{"formula": "CaCoC₂O₆", "sg": "R-3, rhombohedral", "case": "at a temperature of 600 K", "xc": "r2SCAN+U", "third-order anharmonic force in classically sampled thermal configurations as a percent of the harmonic force": 18, "percent of heat-carrying phonon scattering due to four-phonon processes": 20, "Wigner coherence term as a percentage of total κ_L": 19}
{"formula": "AgAlTe₂(110) with a β-W(110) overlayer", "xc": "r2SCAN+rVV10", "remark": "this method failed a lab check: work of separation", "work of separation [J m-2]": 2.33}
{"formula": "K₂GeP₂", "sg": "Ibam, orthorhombic", "xc": "r2SCAN+rVV10", "highest principal lattice thermal conductivity (LTC) at 300 K from an r2SCAN phonon BTE calculation [W/m-K]": 3.28}
{"formula": "RhY₂Si", "sg": "Amm2, orthorhombic", "xc": "r2SCAN", "worst-axis resistivity scaling figure of merit ρ_0 × λ [×10⁻¹⁶ Ω m²]": 39.9}
{"formula": "ordered Mg₀.₅Hg₀.₅SiP₂", "sg": "I-4, tetragonal", "case": "carriers: both", "xc": "full matrix elements in PBEsol, on HSE06's bands", "electron mobility μ_e (full matrix elements) [cm²/(V s)]": 380, "mobility of holes computed using the full matrix elements [cm²/(V s)]": 66}
{"formula": "ordered GeTe₀.₇₅Se₀.₂₅", "sg": "R3m, rhombohedral", "case": "Ge vacancy defect, 9b lattice site, (x, y, z) = (0.16, 0.84, 0.33), growth limit where this defect forms most easily", "xc": "r2SCAN+rVV10 with HSE06 band edges", "remark": "Its formation energy is below zero at every Fermi level, so either the crystal takes up this defect in bulk, or a competing phase that would limit it isn't listed", "formation energy for E_F in the middle of the band gap [eV]": -1.00}
{"formula": "Ir₃Sr in contact with amorphous HfO₂", "xc": "r2SCAN", "remark": "a learned potential made the glass", "work function of the metal surface exposed by separating the interface [eV]": 2.56, "unrelaxed work of adhesion [J m-2]": 2.30}
{"formula": "In₃Li", "sg": "Pm-3m, cubic", "xc": "SevenNet-l3i5 (machine-learned potential)", "G_H [GPa]": 3.88, "Hill-averaged Young's modulus [GPa]": 11.21, "elastic constant C11 [GPa]": 41.16, "elastic constant C12 [GPa]": 29.26, "elastic constant C44 [GPa]": 2.90, "Poisson's ratio (Voigt–Reuss–Hill average)": 0.444}
{"formula": "Na₃TeCl₇", "sg": "Cm, monoclinic", "xc": "r2SCAN+rVV10", "mean atomic volume [A^3/atom]": 27.3}
{"formula": "AuRh₃Y₂", "sg": "R-3m, rhombohedral", "case": "Pd incorporated on the Au sublattice, 1 out of 4", "xc": "LDA", "remark": "doubtful: it includes the strain energy of another functional's geometry", "ΔE_sub [eV]": -0.27}
{"formula": "C14 ScFe2", "sg": "P63/mmc", "xc": "r2SCAN", "V_zz at the Sc nucleus [×10²¹ V/m²]": -0.03}
{"formula": "ScRu2Al", "sg": "Fm-3m", "xc": "r2SCAN", "average vacancy-set energy [eV]": 1.06}